Computed values

| compound | space group | functional | refractive index | birefringence |
|---|---|---|---|---|
| triclinic Rb2KBa2W2O8(AsO4) | #2 | r2SCAN0, of the electrons alone, at long wavelengths | 1.562 | 0.026 |